First-principles data

crystal & symmetry & theory & result \\
\hline
zinc-blende CdTe & - & PET-OMAD-S (machine-learned potential) & volume of the unit cell 274.1 Å³; number of atoms in the cell 8 \\
La5Sn3Cl & P63/mcm & DFT (PBEsol) & volume of the unit cell 533.5 Å³; number of atoms in the cell 18 \\
Y$_{3}$GaC & Pm-3m & r2SCAN+rVV10 & volume of the unit cell (5 atoms) 113.5 Å³; volume per atom 22.69 Å³ \\
Li4Ti2SiGeO10 & P-4m2 & PET-MAD-S 1.6 (machine-learned potential) & volume of the unit cell (18 atoms) 186.9 Å³; volume per atom 10.38 Å³ \\